Simulation summary

ordered VBr2.5Cl0.5 (#1)
functional: r²SCAN+U+rVV10
cell volume per atom: 27.8 Å³ per atom

Ti3VC2P2 (#156), neutral C vacancy (Vac_C) (next to 6 Ti), 32-atom cell
functional: PBEsol+DMFT
highest long-lived on-site d-electron moment in the paramagnetic (PM) phase: 0.154 μB
largest instantaneous d-electron local moment: 1.790 μB

BeAl2S4 (101) surface (#82)
functional: r²SCAN
remark: may be polar
specific surface energy: 0.65 J/m²

MgIn2Te4 (#166)
functional: r²SCAN+rVV10
formation energy relative to the convex hull: 11 meV atom⁻¹
cohesive energy (E_coh): 3.04 eV/atom
density ρ: 5.31 g/cc
E_form (SOC): -0.590 eV/atom
experimental value: MgIn2Te4 (β-Cu2HgI4 type, I-42m): density 5.39 g/cm³

Cs4Cd2GeSiTe8 (P-42m), (110) surface
functional: r²SCAN+rVV10
E_vac − E_VBM: 3.18 eV

half-Heusler TmPtSb
functional: r²SCAN
mean Tm on-site force constant: 157 N/m
mean Pt on-site force constant: 119 N/m
mean Sb on-site force constant: 142 N/m

Rb2ZrI4Br2 (#139)
functional: r²SCAN+rVV10
absolute value of the nuclear quadrupole coupling constant of zirconium: 27.1 MHz
max. NQR freq. (Zr): 8.12 MHz
iodine electric field gradient (Vzz): 18.5 ×10²¹ V/m²
(Vxx − Vyy)/Vzz at the I site: 0.31
absolute value of the nuclear quadrupole coupling constant of iodine: 308 MHz
max. NQR freq. (I): 90.8 MHz

Tl2Mn3S6 (#12)
functional: r²SCAN
average Bader charge of Tl: 0.61 e
average Bader charge of Mn: 1.35 e
average Bader charge of S: -0.88 e